Calculated properties

compound; symmetry; system; theory; remark; intragranular κ_lat along the a axis (grain size 100 nm) [W/m·K]; b-axis κ_ph within one 100 nm crystallite [W/m·K]; phonon thermal conductivity in the c direction inside one 100 nm grain [W/m·K]
Cu2 S5 Sr2 U1; C2/m; at 300 K; r2SCAN; -; 0.97; 2.2; 0.99
CaFeGaO4; Cmcm; at 600 K; r2SCAN+U; -; 5.1; 4.0; 11
N7 P3 Sc2; P4̄2₁m; at 300 K; r2SCAN; -; 5.5; 5.5; 5.2
Cu2 Ni1 S4 Si1; Fmm2; at 300 K; r2SCAN; -; 3.5; 3.7; 2.8
La2Be2O5; C2/c; at 300 K; r2SCAN; -; 2.6; 2.2; 2.6
Y2Se2S; Cmcm; at 300 K; r2SCAN; -; 2.8; 1.7; 1.6
Al1 In1 Te4 Zn1; I4̄; at 600 K; r2SCAN+rVV10; -; 1.4; 1.4; 1.6
S1 Ta6; C2/c; at 300 K; r2SCAN; "metallic, and in good metals electrons carry most of the heat; the lattice part leaves out scattering by electrons, so may be too high"; 3.8; 5.0; 3.4
Ag2 Be1 S4 Sn1; I4̄; at 300 K; r2SCAN; -; 0.80; 0.80; 0.63
Gd2Be2GeO7; P-421m; at 300 K; r2SCAN; -; 3.4; 3.4; 3.2
K1 Pr1 Se4 Si1; P2₁; at 300 K; r2SCAN+rVV10; -; 0.69; 0.72; 0.38
SnSeS; P63mc; at 300 K; r2SCAN+rVV10; -; 7.0; 7.0; 0.73
O6 Sb1 Ti1 Y1; P312; at 300 K; r2SCAN; -; 5.8; 5.8; 4.9
Ca2BN2H; Pnma; at 300 K; r2SCAN; -; 2.4; 6.4; 2.2
La2CoPtO6; P21/c; at 300 K; r2SCAN+U; -; 3.3; 2.9; 3.2
In1 P1 S1 Se3; P1; at 600 K; r2SCAN+rVV10; -; 0.78; 0.77; 0.87